Simulation summary

Compound, Space group, System, Theory, Result, lab value
ZrAgIn, F-43m, -, LDA, wavenumber of the lowest-lying optical phonon at the Brillouin zone centre (negative if imaginary) 159.7 cm-1, -
ScRu3Al2, Cmmm, -, PBEsol, K0 190 GPa, -
Ca2ZrPt4Ge3, P-4m2, -, r²SCAN, number of electrons in occupied 4p states per Ge atom 3.2; occupied Ge 4p band centre relative to EF -3.76 eV, -
Cs2WCl4F2, C2/m, -, r²SCAN+U+rVV10 shifted to the HSE06 gap, calculated onset–gap separation (E_onset − E_gap) 1.71 eV; direct absorption onset at α = 10 μm⁻¹ 4.88 eV; absorption coefficient at 589 nm from direct transitions 0.00 per μm; ideal solar conversion efficiency of a 0.5 micron thick PV cell without phonon-assisted absorption 1.7 %, -
Zr2TiGeO8, C222, -, HLE17, calculated minimum direct band gap 2.825 eV, -
Ti3NbC2As2, P3m1, -, r²SCAN, electronic density of states at the Fermi level N(EF) 0.55 per eV per atom, -
Rh4Ir3Cu, C2/m, -, r²SCAN, electronic density of states at the Fermi level N(EF) 0.76 per eV per atom, -
BiCdSe2Cl, C2/m, -, r²SCAN+rVV10, electron effective mass 0.29 m_e, -
chalcopyrite zinc silicon nitride(110) surface, -, "N-terminated, with ZnSi beneath, from the bulk band edges", r²SCAN, valence band maximum below the vacuum level 6.5 eV, -
RbBiZnS3, P21/m, -, r²SCAN+rVV10 shifted to the HSE06 gap, refractive index extrapolated to infinite wavelength 2.43; ion-clamped dielectric constant 5.90; 589 nm refractive index 2.61; birefringence Δn at long wavelengths 0.240; birefringence Δn at 589 nm 0.329; Abbe coefficient 9.6, -
NaC3H2O3N3·H2O, P-1, -, r²SCAN+rVV10, mean onsite force constant of the sodium atoms 59 N/m; mean onsite force constant of the carbon atoms 897 N/m; mean onsite force constant of the oxygen atoms 472 N/m; mean onsite force constant of the nitrogen atoms 740 N/m; mean onsite force constant of the hydrogen atoms 249 N/m, -
iron selenide, P4/nmm, -, r²SCAN, formation energy per atom -0.4 eV/atom, formation enthalpy -69 kJ/mol (298 K)
thulium, Fm-3m, -, r²SCAN, C_abs/V of a small sphere in water (400–700 nm) 20 μm²/μm³; C_abs/V of a small sphere in water (700–1350 nm) 6.8 μm²/μm³, -
In3AsSe6(010) surface, P-1, -, r²SCAN+rVV10, E_surf 0.3 J m⁻², -
Cu3Ga, P63/mmc, -, r²SCAN, K0 150 GPa, -
SrMgO2, Pnma, -, HSE06, calculated minimum direct energy gap 5.25 eV; calculated Eg^SOC 5.25 eV, -